Computed values

crystal & case & theory & ionization potential [eV] \\
\hline
NbO4Rh & (001)-oriented film, thickness ≈ 13 Å, indices referred to the ordered cell, Se substituted for the outermost O & HISS+SOC & 6.30 \\